compound; space group; case; method; remark; result; expt.
Nb3B2; P4/mbm; at 600 K; DFT-r2SCAN; -; "median free path (heat carriers) 110 nm; median speed (heat carriers) 3.4 km/s; median lifetime (heat carriers) 33 ps"; -
La₃Se₂SF₃; R32; -; PET-MAD-S 1.6+D3(BJ) (machine-learned potential); -; lowest optical phonon at the zone centre (negative if imaginary) 91.96 cm⁻¹; -
CuIn₅Se₄S₄; P4̄2m; -; DFT-r2SCAN; -; "density 4.86 g/cm³; energy above competing phases 24 meV/atom; cohesive energy 3.37 eV/atom"; -
Nb (110)/CuAlO₂ (011̄2) (delafossite structure) stack; -; -; r2SCAN+rVV10; this method failed its lab check; "work of separation 2.11 J/m²; work of adhesion (at most twice the metal's surface energy) 2.11 J/m²; contact angle 98 degrees"; -
Cu4SiO6; C222; -; r2SCAN+U; -; "density 5.22 g/cm³; energy above competing phases 67 meV/atom"; -
Sr2Bi2O2Te3; C2/m; electrons; r2SCAN with spin–orbit coupling; The undoped crystal's own electrons and holes change the coefficient by 10 μV/K or more up to 10¹⁸ per cm³ at 600 K and up to 10¹⁹ at 900 K, and the second set's often at heavier doping and lower temperature too. Those values, of which some even have their sign reversed, hang on the gap, and on giving electrons and holes the same relaxation time. r2SCAN usually makes a gap too narrow. HSE06 gives these bands a gap of 0.84 eV; "highest power factor over relaxation time (300 K) 27 ×10¹⁰ W/(m K² s); highest power factor over relaxation time (600 K) 54 ×10¹⁰ W/(m K² s); highest power factor over relaxation time (900 K) 66 ×10¹⁰ W/(m K² s)"; -
La₂BiN; P4/nmm; -; r2SCAN+rVV10; -; volume 27 Å³ per atom; -
Ba₃CrNp₂O₉; P3̄m1; -; DFT-r2SCAN; -; magnetisation 0.10 T; -
Ba2MgGa2P4; C2/m; K on Ba's site, in the growth that favours it most; r2SCAN with HSE06 band edges; Its formation energy is below zero at every Fermi level, so either the crystal takes up this defect in bulk, or a competing phase that would limit it isn't listed; formation energy with Fermi level in mid gap -0.27 eV; -
Li₅TlO₄; P4₂/nmc; V_O, site 8g at 0.25 0.64 0.02; r2SCAN with HSE06 band edges; further charges may be stable; "transition level above valence band (+2/+1) 1.26 eV; transition level below conduction band (+2/+1) 2.05 eV; transition level above valence band (+1/0) 1.65 eV; transition level below conduction band (+1/0) 1.65 eV"; -
L12 triiron aluminide; -; -; HSE03; -; net moment 1.9 μB per atom; Fe3Al (Fm-3m): saturation moment per atom = 1.3 μB
BaAu₂F₁₂; P1; -; r2SCAN+rVV10; -; "elastic constant (C45) 4.0 GPa; elastic constant (C46) -0.8 GPa; elastic constant (C56) 0.1 GPa"; -
V₃Sn (100) with a hexagonal C (0001) overlayer; -; -; r2SCAN+rVV10; -; "shortest distance across 2.26 Å; contact potential 0.53 eV"; -
Y₄GePSe₂; P2/m; -; DFT-r2SCAN; -; "absorption of a small sphere in water (400 to 700 nm) 13 μm²/μm³; absorption of a small sphere in water (700 to 1350 nm) 11 μm²/μm³"; -
(3 1 2) Nb₆AlSn surface; Pm3̄; -; DFT-PBEsol; -; surface energy 2.3 J/m²; -
Ag₂CdSiSe₃S; Cm; -; DFT-r2SCAN; -; volume 25 Å³ per atom; -